PBEsol gives Sr2Ag2NiO2Se2 in I4/mmm a density of states N(E) averaged over approximately E_F ± 0.2 eV of 0.497 states/eV per atom, a spin polarisation in the vicinity of the Fermi level of -55.43 %, a G_Hill of 33.83 GPa, an isotropic Young's modulus in the Voigt–Reuss–Hill (VRH) scheme of 88.20 GPa, an elastic stiffness constant C11 of 127.7 GPa and an elastic stiffness constant C12 of 91.49 GPa. r2SCAN predicts that MgIn8Ga6 in R-3 has a formation energy per atom of 0.05 eV atom⁻¹. r2SCAN+rVV10 predicts that tetragonal K2MgH4(001)/cubic AlP(110) has an interfacial work of separation of 0.586 J m⁻², a shortest interatomic distance across the interface of 1.62 angstrom and an interface dipole (ID) of -2.74 eV. r2SCAN gives ScHfNi2Ga4 in Amm2 a modulus of rigidity (G) of 81.4 GPa, a Young's modulus of elasticity of 204 GPa, a Poisson ratio (ν) of 0.25, a density of 8.53 g/cm³, a bulk modulus of 136 GPa and a universal anisotropy index A^U of 0.55. PBEsol predicts that Mg2ScSn in P4/mmm (+2.4% biaxial strain in the (001) plane, other dimensions held) (remark: without LO-TO splitting) has an ω_max(Γ) of 256 cm^-1. r2SCAN predicts that double perovskite LiSr2ReO6 in Fm-3m has a modulus of rigidity (G) of 60.3 GPa, a Young's modulus of elasticity of 152 GPa, a Poisson ratio (ν) of 0.26, a density of 6.38 g/cm³, a bulk modulus of 105 GPa and a universal anisotropy index A^U of 0.35. r2SCAN+rVV10 gives Cs2CoVSe4 in Fddd a Co quadrupolar coupling constant C_Q (absolute value) of 74.1 MHz, a position of the highest-frequency peak in the cobalt NQR spectrum of 15.7 MHz, an electric field gradient V_zz at V of -2.59 ×10²¹ V/m², a V-site field-gradient asymmetry parameter of 0.41, a V quadrupolar coupling constant C_Q (absolute value) of 3.25 MHz and a position of the highest-frequency peak in the vanadium NQR spectrum of 0.685 MHz. r2SCAN predicts that ZrTiRh6 in P63/mmc has a modulus of rigidity (G) of 110 GPa, a Young's modulus of elasticity of 286 GPa, a Poisson ratio (ν) of 0.30, a density of 10.8 g/cm³, a bulk modulus of 238 GPa and a universal anisotropy index A^U of 0.22. r2SCAN+U+rVV10 predicts that RbMnInCl4 in P21/m has an avg. Bader vol. (Rb) of 28.7 Å³, an avg. Bader vol. (Mn) of 13.3 Å³, an avg. Bader vol. (In) of 30.9 Å³ and an avg. Bader vol. (Cl) of 33.2 Å³. r2SCAN predicts that CaCu5-type ThFe5 (remark: metallic, and in good metals electrons carry most of the heat) has a ratio of bulk modulus to shear modulus of 2.21, a longitudinal sound velocity of 4.72 km/s, a sound velocity v_T (shear mode) of 2.51 km/s, an average sound speed v_avg of 2.80 km/s, a Θ_D of 336 K and a minimum lattice contribution to the thermal conductivity of 0.88 W/(m K). r2SCAN predicts that SnP2O7 in P-1 (at 300 K) has a median mean free path Λ of thermal energy carriers of 15 nm, a median phonon group velocity (heat-carrying modes) of 3.1 km/s and a median heat-carrier lifetime of 4.8 ps. HSE06 gives Zn3In2Se6 in R3 a CBM effective mass of 0.15 m₀. r2SCAN gives Ca2Mg3Ga in R-3m a ρλ along the worst axis of 15.5 ×10⁻¹⁶ Ω m². r2SCAN gives Cu2HgF4 in C2/c a 3d-projected local density of states at the Fermi level per eV per copper atom of 0.65, a 5d-projected local density of states at the Fermi level per eV per mercury atom of 0.006 and a 2p-projected local density of states at the Fermi level per eV per fluorine atom of 0.072. r2SCAN gives AgNO3 in R3c a mean on-site force constant Φ_ii of Ag of 48 N/m, a mean on-site force constant Φ_ii of N of 876 N/m and a mean on-site force constant Φ_ii of O of 356 N/m. HSE06 gives Cu2ZnTiS4 in I-42m a calculated smallest valence-to-conduction band separation at the same k-point of 1.87 eV and a calculated band gap with SOC of 1.63 eV. HSE06+D3(BJ) gives C12H8Br2AuN4 in P-1 (at 7.5 GPa) a calculated energy gap of 0.00 eV. r2SCAN+rVV10 gives Ba2RuCuN in P4/mmm a 5d-projected local density of states at the Fermi level per eV per barium atom of 0.46, a 4d-projected local density of states at the Fermi level per eV per ruthenium atom of 0.58, a 3d-projected local density of states at the Fermi level per eV per copper atom of 0.030 and a 2p-projected local density of states at the Fermi level per eV per nitrogen atom of 0.21. PET-OMat-S (machine-learned potential) gives InGaNAs in Pmn21 a bulk modulus B of 83 GPa. r2SCAN gives MgTaPd14 in P4/mmm a density of electronic states at ε_F of 0.82 per eV per atom. LDA predicts that MnGe2 in I4/mcm (remark: doubtful) has a cell volume per atom of 13.4 A^3/atom. r2SCAN gives cubic Laves phase NdMg2 an elastic constant C11 of 59.3 GPa, an elastic constant C12 of 31.1 GPa and an elastic constant C44 of 27.5 GPa. r2SCAN+rVV10 gives CrUSe4 in P2/m a maximum sphere-projected spin moment of 2.89 μ_B. r2SCAN gives Y3Pt4Ga2 in C2/m a CIELAB lightness L* of 74, an a* value of 7, a colour coordinate b* of 5 and a CIELAB chroma C* of 9. r2SCAN gives NaTlAs2O6 in C2/c a convex hull distance ΔE_hull of 58 meV atom⁻¹, a cohesion energy of 3.98 eV atom⁻¹, a density of 4.95 g/cm³ and an E_form (SOC) of -1.365 eV atom⁻¹. HSE06+SOC gives conduction electrons in y-yttrium disilicate a thermopower S with 1e+18 carriers/cm³ at 900 K of -544 μV K⁻¹, a thermopower S with 1e+19 carriers/cm³ at 900 K of -347 μV K⁻¹, a thermopower S with 1e+20 carriers/cm³ at 900 K of -165 μV K⁻¹ and a thermopower S with 1e+21 carriers/cm³ at 900 K of -50 μV K⁻¹. HSE06 predicts that the Cu interstitial (Cu_i) in indium arsenide (InAs) has a charge-state transition level (0/+1) referenced to the VBM of 0.43 eV and a charge-state transition level (0/+1) under the CBM of 0.00 eV. r2SCAN gives CaCeCu2Ge2 in P-3m1 a density of electronic states at ε_F of 0.35 per eV per atom. r2SCAN predicts that LaMgCu2Zn in I-4m2 has an imaginary part of the dielectric constant due to interband transitions at 0.5 eV of 91, an imaginary part of the dielectric constant due to interband transitions at 0.75 eV of 54, an imaginary part of the dielectric constant due to interband transitions at 1 eV of 41, an imaginary part of the dielectric constant due to interband transitions at 1.25 eV of 22, an imaginary part of the dielectric constant due to interband transitions at 1.5 eV of 13 and an imaginary part of the dielectric constant due to interband transitions at 2 eV of 14. r2SCAN predicts that cubic Laves phase terbium dialuminide (111) (terminated by a half layer of Tb, with Al beneath and, on the other side, terminated by a half layer of Tb, with 3 Al beneath) has a mean surface energy γ of 1.46 J m⁻² and a mean direction-averaged surface stress (tensile positive) of 1.8 N/m. r2SCAN gives LaMg2In in F-43m a reflectance (λ = 450 nm) of 69 %, a reflectance (λ = 550 nm) of 64 %, a reflectance (λ = 633 nm) of 60 % and a reflectance (λ = 650 nm) of 59 %. r2SCAN+rVV10 gives YAl3Te6 (100) in P2/m a VBM depth below vacuum of 5.16 eV.